| compound | symmetry | method | result |
|---|---|---|---|
| hexagonal CoRb₃O₃ | P6₃/m, #176 | r²SCAN+U | principal component of the electric field gradient at the rubidium site 9.41 ×10²¹ V/m²; (V_xx − V_yy)/V_zz at the Rb site 0.25; Rb NQCC (absolute value) 30.4 MHz; highest NQR transition frequency for Rb 15.3 MHz; principal component of the electric field gradient at the cobalt site 11.1 ×10²¹ V/m²; (V_xx − V_yy)/V_zz at the Co site 0.00 |
| tetragonal In₂HfSc₉ | P4/mmm, #123 | r2SCAN | principal component of the electric field gradient at the hafnium site -3.87 ×10²¹ V/m²; (V_xx − V_yy)/V_zz at the Hf site 0.00; Hf NQCC (absolute value) 315 MHz; highest NQR transition frequency for Hf 67.6 MHz; principal component of the electric field gradient at the indium site 3.46 ×10²¹ V/m²; (V_xx − V_yy)/V_zz at the In site 0.00 |
| monoclinic Ir₂Y₂Si | C2/c, #15 | r2SCAN | principal component of the electric field gradient at the yttrium site 9.21 ×10²¹ V/m²; (V_xx − V_yy)/V_zz at the Y site 0.90; principal component of the electric field gradient at the silicon site -2.77 ×10²¹ V/m²; (V_xx − V_yy)/V_zz at the Si site 0.23 |
| cubic ZnMn₃C | Pm3̄m, #221 | r2SCAN | principal component of the electric field gradient at the manganese site -9.00 ×10²¹ V/m²; (V_xx − V_yy)/V_zz at the Mn site 0.00; Mn NQCC (absolute value) 71.8 MHz; highest NQR transition frequency for Mn 21.5 MHz; principal component of the electric field gradient at the zinc site 0.00 ×10²¹ V/m²; principal component of the electric field gradient at the carbon site 0.00 ×10²¹ V/m² |
| Ba3Gd2O5Br2 | I4/mmm | r2SCAN | principal component of the electric field gradient at the gadolinium site 24.6 ×10²¹ V/m²; (V_xx − V_yy)/V_zz at the Gd site 0.00; Gd NQCC (absolute value) 754 MHz; highest NQR transition frequency for Gd 377 MHz; principal component of the electric field gradient at the bromine site 2.62 ×10²¹ V/m²; (V_xx − V_yy)/V_zz at the Br site 0.00 |
| monoclinic Bi₂HgCs₅ | C2/c, #15 | r²SCAN+rVV10 | principal component of the electric field gradient at the bismuth site 52.4 ×10²¹ V/m²; (V_xx − V_yy)/V_zz at the Bi site 0.22; Bi NQCC (absolute value) 535 MHz; highest NQR transition frequency for Bi 88.7 MHz |
| rhombohedral TlK₂SbCl₆ | R3, #146 | r²SCAN+rVV10 | principal component of the electric field gradient at the thallium site 2.15 ×10²¹ V/m²; (V_xx − V_yy)/V_zz at the Tl site 0.00; principal component of the electric field gradient at the antimony site -1.79 ×10²¹ V/m²; (V_xx − V_yy)/V_zz at the Sb site 0.00; Sb NQCC (absolute value) 23.5 MHz; highest NQR transition frequency for Sb 7.06 MHz |
| trigonal Mg₂CaK₃F₉ | P3̄m1, #164 | r2SCAN | principal component of the electric field gradient at the calcium site -1.02 ×10²¹ V/m²; (V_xx − V_yy)/V_zz at the Ca site 0.00; Ca NQCC (absolute value) 1.01 MHz; highest NQR transition frequency for Ca 0.216 MHz; principal component of the electric field gradient at the magnesium site 0.10 ×10²¹ V/m²; (V_xx − V_yy)/V_zz at the Mg site 0.00 |
| BaY(BO3)2 | R-3 | r2SCAN | principal component of the electric field gradient at the barium site 2.58 ×10²¹ V/m²; (V_xx − V_yy)/V_zz at the Ba site 0.00; Ba NQCC (absolute value) 14.7 MHz; highest NQR transition frequency for Ba 7.35 MHz; principal component of the electric field gradient at the yttrium site -2.85 ×10²¹ V/m²; (V_xx − V_yy)/V_zz at the Y site 0.00 |
| W2Mn3Co | R-3m | r2SCAN | principal component of the electric field gradient at the cobalt site -0.96 ×10²¹ V/m²; (V_xx − V_yy)/V_zz at the Co site 0.16; Co NQCC (absolute value) 9.77 MHz; highest NQR transition frequency for Co 2.09 MHz |
| monoclinic CoNb₂P₆O₂₁ | P2₁/c, #14 | r²SCAN+U | principal component of the electric field gradient at the cobalt site 9.62 ×10²¹ V/m²; (V_xx − V_yy)/V_zz at the Co site 0.16; Co NQCC (absolute value) 97.7 MHz; highest NQR transition frequency for Co 20.9 MHz; principal component of the electric field gradient at the niobium site -2.28 ×10²¹ V/m²; (V_xx − V_yy)/V_zz at the Nb site 0.82 |
| La2FePtN | P4/mmm | r2SCAN | principal component of the electric field gradient at the lanthanum site -20.3 ×10²¹ V/m²; (V_xx − V_yy)/V_zz at the La site 0.22; La NQCC (absolute value) 101 MHz; highest NQR transition frequency for La 21.6 MHz; principal component of the electric field gradient at the iron site -9.26 ×10²¹ V/m²; (V_xx − V_yy)/V_zz at the Fe site 0.00 |
| monoclinic strontium disulfide (SrS₂) | C2/c, #15 | r²SCAN+rVV10 | principal component of the electric field gradient at the strontium site -1.35 ×10²¹ V/m²; (V_xx − V_yy)/V_zz at the Sr site 0.27; Sr NQCC (absolute value) 9.96 MHz; highest NQR transition frequency for Sr 1.65 MHz; principal component of the electric field gradient at the sulfur site 26.9 ×10²¹ V/m²; (V_xx − V_yy)/V_zz at the S site 0.08 |
| tetragonal AgPd₃Ti₂ | P4mm, #99 | r2SCAN | principal component of the electric field gradient at the silver site -5.25 ×10²¹ V/m²; (V_xx − V_yy)/V_zz at the Ag site 0.00 |
| monoclinic Ba₆GeO₂ | C2/m, #12 | r²SCAN+rVV10 | principal component of the electric field gradient at the oxygen site -1.24 ×10²¹ V/m² |
| monoclinic W₃SnCs₂O₁₂ | C2, #5 | r2SCAN | principal component of the electric field gradient at the cesium site -2.26 ×10²¹ V/m²; (V_xx − V_yy)/V_zz at the Cs site 0.19; Cs NQCC (absolute value) 0.187 MHz; highest NQR transition frequency for Cs 0.040 MHz; principal component of the electric field gradient at the tin site -2.00 ×10²¹ V/m²; (V_xx − V_yy)/V_zz at the Sn site 0.19 |